DFT results

1. Ca3Pd2Sb4 (space group C2/m): r2SCAN+rVV10 field gradient Vzz (Pd) 3.50 ×10²¹ V/m², field gradient's asymmetry (Pd) 0.05, quadrupole coupling size (Pd) 55.8 MHz, highest NQR line (Pd) 16.7 MHz
2. Ca2BeSi2O7 (space group P-42_1m, #113): r²SCAN isochoric specific heat at 298 K 0.759 J/(g K)
3. La4Y5Sc2 (space group C2/m, #12): r²SCAN net magnetic moment 0.0 μB per atom
4. Eu2SiS4 (europium thiosilicate) (space group P2_1, #4): r²SCAN energy above hull 0.0 meV/atom, cohesive energy 4.75 eV/atom, density 4.58 g/cm³ [experimental value: Eu2SiS4 (monoclinic, P21/m): density = 4.563 g/cm³ (100 K, calculated from X-ray cell)]